DFT results

Sc2Zn3Ge (Pmm2) | r2SCAN | mean Bader basin volume (Sc): 11.9 Å³ | mean Bader basin volume (Zn): 18.7 Å³ | mean Bader basin volume (Ge): 23.0 Å³
Rb2TbSbTe4 (P2/m) | HSE06 (remark: 4f levels left out) | calculated band gap: 1.74 eV